Calculated properties

monoclinic C$_{6}$HBr$_{2}$N$_{3}$O$_{6}$ (space group C2) by SevenNet-l3i5+D3(BJ) (machine-learned potential) => cell volume (Z = 2) 517.9 Å³
rhombohedral SrNiCuSi (space group R3m) by rVV10 => cell volume (hexagonal axes, Z = 3) 232.6 Å³, volume per atom 19.38 Å³
tetragonal ScCu$_{2}$GeP (space group I4mm) by PBEsol => cell volume 145.7 Å³, number of formula units Z 2
monoclinic FePdNi$_{4}$ (space group C2/m) by MACE-MPA-0 (machine-learned potential) => cell volume (12 atoms) 143.1 Å³
Pt2Mo-type VNi$_{2}$ (space group Immm) by vdW-DF-cx => cell volume (Z = 2) 66.38 Å³
orthorhombic LuScFe$_{4}$C$_{4}$ (space group F222) by PBEsol => cell volume 415.2 Å³, number of atoms in the cell 40
B19 NbPt by HISS+SOC => cell volume (4 atoms) 63.56 Å³
rhombohedral CsRbSrS$_{2}$O$_{8}$ (space group R3m) by LDA => cell volume (hexagonal axes, Z = 3) 564.7 Å³, volume per atom 14.48 Å³
triclinic ZrSCl$_{6}$ (space group P$\bar{1}$) by r2SCAN+rVV10 => cell volume 444.2 Å³, number of atoms in the cell 16
trigonal PdAgSn$_{2}$ (space group P$\bar{3}$m1) by PBEsol => cell volume (Z = 1) 83.97 Å³
Cd4SeSTe2 (space group #6) by r2SCAN => cell volume 248.5 Å³, number of formula units Z 1
trigonal Ni$_{2}$Sn$_{3}$ (space group P$\bar{3}$m1) by MACE-MPA-0 (machine-learned potential) => cell volume 97.03 Å³, number of atoms in the cell 5
triclinic Sr$_{16}$Y$_{7}$Bi$_{8}$TiO$_{48}$ (space group P1) by r2SCANh => cell volume (Z = 1) 1169 Å³
cubic Hg$_{7}$Al (space group Fm$\bar{3}$m) by PBEsol => cell volume 710.5 Å³, number of formula units Z 4, volume per atom 22.20 Å³
Lu2O2S (space group P63/mmc) by PBEsol => cell volume (Z = 2) 151.8 Å³
rhombohedral TaWSi$_{2}$ (space group R$\bar{3}$m) by PBE => cell volume (hexagonal axes, Z = 3) 197.5 Å³, volume per atom 16.46 Å³